## Rb₂SnO₂ [P2₁2₁2₁]
PET-OMat-S+D3(BJ) (machine-learned potential) results
volume of the conventional unit cell (Z = 4): 480.6 Å³